DFT results

[r²SCAN] rocksalt CaS: CV,m at 50 K = 7.6 J/(mol K), CV,m at 100 K = 26.2 J/(mol K), CV,m at 200 K = 41.6 J/(mol K), CV,m at 298 K = 46.0 J/(mol K), CV,m at 600 K = 48.8 J/(mol K), CV,m at 1000 K = 49.6 J/(mol K); vs measured: heat capacity = 47.4 J/(mol K) (single crystal, 298 K)
[r2SCAN+U] magnesiochromite (MgCr2O4): CV,m at 50 K = 6.3 J/(mol K), CV,m at 100 K = 30.1 J/(mol K), CV,m at 200 K = 88.2 J/(mol K), CV,m at 298 K = 123.2 J/(mol K), CV,m at 600 K = 158.9 J/(mol K), CV,m at 1000 K = 168.7 J/(mol K); vs measured: heat capacity = 126.8 J/(mol K) (298 K)
[r²SCAN] half-Heusler LiAlSi: CV,m at 50 K = 4.8 J/(mol K), CV,m at 100 K = 23.1 J/(mol K), CV,m at 200 K = 51.6 J/(mol K), CV,m at 298 K = 62.7 J/(mol K), CV,m at 600 K = 71.4 J/(mol K), CV,m at 1000 K = 73.5 J/(mol K)
[r2SCAN+rVV10] Na3YBr6 (P21/c): CV,m at 50 K = 128 J/(mol K), CV,m at 100 K = 200 J/(mol K), CV,m at 200 K = 235 J/(mol K), CV,m at 298 K = 242 J/(mol K), CV,m at 600 K = 248 J/(mol K), CV,m at 1000 K = 249 J/(mol K)
[r²SCAN] BiSc2IrO8 (Cmmm): CV,m at 50 K = 29 J/(mol K), CV,m at 100 K = 85 J/(mol K), CV,m at 200 K = 178 J/(mol K), CV,m at 298 K = 228 J/(mol K), CV,m at 600 K = 277 J/(mol K), CV,m at 1000 K = 290 J/(mol K)
[r²SCAN] alpha-NaFeO2-type SrHfN2 (R-3m): CV,m at 50 K = 17.2 J/(mol K), CV,m at 100 K = 40.4 J/(mol K), CV,m at 200 K = 68.8 J/(mol K), CV,m at 298 K = 82.4 J/(mol K), CV,m at 600 K = 94.8 J/(mol K), CV,m at 1000 K = 98.0 J/(mol K)
[r2SCAN+rVV10] trigonal NiGa2S4 (P-3m1): CV,m at 50 K = 31.5 J/(mol K), CV,m at 100 K = 81.9 J/(mol K), CV,m at 200 K = 135.8 J/(mol K), CV,m at 298 K = 154.7 J/(mol K), CV,m at 600 K = 169.4 J/(mol K), CV,m at 1000 K = 172.9 J/(mol K)
[r²SCAN] tetragonal MgZrPd2Sb2 (I-42d): CV,m at 50 K = 44.4 J/(mol K), CV,m at 100 K = 100.2 J/(mol K), CV,m at 200 K = 134.4 J/(mol K), CV,m at 298 K = 142.2 J/(mol K), CV,m at 600 K = 147.6 J/(mol K), CV,m at 1000 K = 148.8 J/(mol K)
[r2SCAN+rVV10] monoclinic Y4GeTe4 (C2/m): CV,m at 50 K = 95.4 J/(mol K), CV,m at 100 K = 171.9 J/(mol K), CV,m at 200 K = 208.8 J/(mol K), CV,m at 298 K = 216.9 J/(mol K), CV,m at 600 K = 222.3 J/(mol K), CV,m at 1000 K = 224.1 J/(mol K)
[r²SCAN] monoclinic KHTeOF4 (P21): CV,m at 50 K = 50.4 J/(mol K), CV,m at 100 K = 90.4 J/(mol K), CV,m at 200 K = 134.4 J/(mol K), CV,m at 298 K = 156.0 J/(mol K), CV,m at 600 K = 179.2 J/(mol K), CV,m at 1000 K = 188.0 J/(mol K)
[r²SCAN] orthorhombic Gd2SnS5 (Pbam): CV,m at 50 K = 49.6 J/(mol K), CV,m at 100 K = 112.8 J/(mol K), CV,m at 200 K = 168.0 J/(mol K), CV,m at 298 K = 184.0 J/(mol K), CV,m at 600 K = 195.2 J/(mol K), CV,m at 1000 K = 198.4 J/(mol K)
[r²SCAN] RhAsS (P213): CV,m at 50 K = 8.1 J/(mol K), CV,m at 100 K = 30.9 J/(mol K), CV,m at 200 K = 57.0 J/(mol K), CV,m at 298 K = 65.7 J/(mol K), CV,m at 600 K = 72.3 J/(mol K), CV,m at 1000 K = 73.8 J/(mol K)
[r²SCAN] orthorhombic Cs2PbO3 (Cmcm): CV,m at 50 K = 62.4 J/(mol K), CV,m at 100 K = 92.4 J/(mol K), CV,m at 200 K = 120.6 J/(mol K), CV,m at 298 K = 133.8 J/(mol K), CV,m at 600 K = 145.2 J/(mol K), CV,m at 1000 K = 148.2 J/(mol K)
[r2SCAN+rVV10] WMoS4 (P-3m1): CV,m at 50 K = 16.8 J/(mol K), CV,m at 100 K = 50.4 J/(mol K), CV,m at 200 K = 103.2 J/(mol K), CV,m at 298 K = 125.4 J/(mol K), CV,m at 600 K = 142.8 J/(mol K), CV,m at 1000 K = 147.0 J/(mol K)
[r2SCAN+U] triclinic Bi2MnF12 (P1): CV,m at 50 K = 75 J/(mol K), CV,m at 100 K = 160 J/(mol K), CV,m at 200 K = 264 J/(mol K), CV,m at 298 K = 312 J/(mol K), CV,m at 600 K = 356 J/(mol K), CV,m at 1000 K = 368 J/(mol K)
[r²SCAN] cubic CuGaCr4S8 (F-43m): CV,m at 50 K = 45 J/(mol K), CV,m at 100 K = 144 J/(mol K), CV,m at 200 K = 263 J/(mol K), CV,m at 298 K = 305 J/(mol K), CV,m at 600 K = 337 J/(mol K), CV,m at 1000 K = 344 J/(mol K)